At the r2SCAN+U level, α-MnO4S (at 600 K) shows a lattice thermal conductivity of 2.1 W/(m K), an isotopically pure lattice thermal conductivity of 2.1 W/(m K), a lattice thermal conductivity in 100 nm grains of 1.9 W/(m K), a lattice thermal diffusivity of 0.71 mm²/s, an isochoric heat capacity of 2.94 MJ/(m³ K) and a heat capacity weighted anharmonic linewidth percent of frequency of 6.2.
According to r²SCAN, AlSiP3 in Pnma (at 300 K) has a lattice thermal conductivity of 11 W/(m K), an isotopically pure lattice thermal conductivity of 11 W/(m K), a lattice thermal conductivity in 100 nm grains of 6.6 W/(m K), a lattice thermal diffusivity of 5.9 mm²/s, an isochoric heat capacity of 1.92 MJ/(m³ K) and a heat capacity weighted anharmonic linewidth percent of frequency of 0.73.
According to r²SCAN, BaN2V in Cmce (at 600 K) has a lattice thermal conductivity (a) of 2.2 W/(m K), a lattice thermal conductivity (b) of 0.97 W/(m K) and a lattice thermal conductivity (c) of 2.4 W/(m K).
At the r²SCAN level, BiHf2InNi2 in I-42d (at 300 K) shows a lattice thermal conductivity (a) of 13 W/(m K), a lattice thermal conductivity (b) of 13 W/(m K) and a lattice thermal conductivity (c) of 12 W/(m K).